intermetallic Zr5Ga2Sn2 (Cmce, orthorhombic) by DFT (r2SCAN) => smallest gallium–gallium separation d_min 2.63 angstrom, shortest Zr–Ga distance 2.76 angstrom, shortest Zr–Sn distance 2.94 angstrom
intermetallic Y5Ru2Ga (I4/mcm, tetragonal) by DFT (r2SCAN) => shortest Y–Ru distance 2.83 angstrom, shortest Y–Ga distance 3.23 angstrom
Sr2AmSbO6 (P21/c, monoclinic) by DFT (r2SCAN) => shortest Sb–O distance 2.00 angstrom, shortest Am–O distance 2.31 angstrom, shortest Sr–O distance 2.53 angstrom
intermetallic Sr2Cu12Zn5 (R-3m, rhombohedral) by DFT (r2SCAN) => smallest zinc–zinc separation d_min 2.47 angstrom, shortest Cu–Zn distance 2.49 angstrom, shortest Sr–Cu distance 3.13 angstrom